Q: What does r2SCAN meta-GGA give for Fe2CoPt2Ni3 in #47?
A: The volume of the unit cell (Z = 1) is 98.31 Å³ and the volume per atom is 12.29 Å³.

Task: estimate the r2SCAN meta-GGA result for Hf2Ti3P2 in #12.
Answer: unit cell volume 231.3 Å³ and number of formula units Z 2

Q: What does DFT (PBE) give for KCuZnTe2 in #119?
A: The unit cell volume (Z = 2) is 280.1 Å³.

Q: What does r2SCAN meta-GGA give for MgCdZnO3 in #9?
A: The cell volume (Z = 4) is 314.2 Å³.

Task: estimate the HSE06 hybrid DFT result for CdZn2In2O6 in #160.
Answer: unit cell volume (hexagonal axes, 33 atoms) 444.3 Å³ and volume per atom 13.46 Å³

Task: estimate the r2SCAN meta-GGA result for Ca4MgAl2Si3O14 in #1.
Answer: volume of the unit cell (Z = 1) 302.2 Å³ and volume per atom 12.59 Å³

Task: estimate the MACE-MPA-0 (machine-learned potential) result for Ni2AlIn in Pmma.
Answer: volume of the unit cell 383.9 Å³, number of formula units Z 6 and volume per atom 15.99 Å³

Task: estimate the r2SCAN meta-GGA result for Pt3Pb2Se2 in R-3m.
Answer: volume of the conventional unit cell (hexagonal axes, Z = 3) 474.8 Å³ and volume per atom 22.61 Å³

Q: What does PET-OMat (a learned potential that was trained on PBE), at its own relaxed structure and not DFT's give for Ru3Sn7 in #229?
A: The unit-cell volume is 847.6 Å³ and the number of atoms in the cell is 40.

Task: estimate the r2SCAN meta-GGA result for Rb4ZrTiSb4 in I222.
Answer: conventional cell volume 850.2 Å³ and number of formula units Z 2

Task: estimate the DFT-LDA result for Pb2SnSeTe2 in #164.
Answer: volume of the unit cell (Z = 1) 179.3 Å³

Q: What does r2SCAN+U+rVV10 give for MnRhO2(SeO3) in #2?
A: The unit cell volume (Z = 2) is 198.7 Å³.

Q: What does PET-OMat-S (machine-learned potential) give for CaCdLaAg in #99?
A: The volume of the conventional unit cell (4 atoms) is 113.5 Å³.

Q: What does DFT (PBEsol) give for Mg2AsSbO6 in #148?
A: The cell volume (hexagonal axes) is 353.0 Å³, the number of formula units Z is 3 and the volume per atom is 11.77 Å³.

Task: estimate the r2SCAN+rVV10 result for RbBiMnSe3 in #11.
Answer: unit-cell volume (Z = 2) 375.1 Å³

Task: estimate the HSE06 hybrid DFT result for KZn2(BO3)Cl2 in R32.
Answer: volume of the conventional unit cell (hexagonal axes, Z = 3) 570.8 Å³

Q: What does PET-OMAD-S (machine-learned potential) give for LaInGa in #194?
A: The unit cell volume (Z = 2) is 150.3 Å³.

Q: What does MACE-MPA-0 (machine-learned potential) give for KVSe2 in P63/mmc?
A: The unit-cell volume is 186.2 Å³ and the number of atoms in the cell is 8.

Q: What does r2SCAN meta-GGA give for VSi2 in #70?
A: The volume of the unit cell is 599.5 Å³ and the number of atoms in the cell is 48.

Task: estimate the DFT (PBEsol) result for GdCo2Ni3 in #65 (remark: not the ground state).
Answer: volume of the unit cell 158.0 Å³ and number of atoms in the cell 12

Task: estimate the DFT (PBEsol) result for AlB2-type TiB2.
Answer: unit cell volume (Z = 1) 25.11 Å³

Task: estimate the r2SCAN meta-GGA result for VPt2Al3 in #12.
Answer: unit cell volume (Z = 2) 174.5 Å³

Task: estimate the HSEsol result for RbZnP in #194.
Answer: cell volume V (Z = 2) 153.4 Å³

Q: What does PET-MAD-S 1.6+D3(BJ) (machine-learned potential) give for ferroelectric orthorhombic HfO2?
A: The conventional cell volume (12 atoms) is 132.8 Å³ and the volume per atom is 11.06 Å³.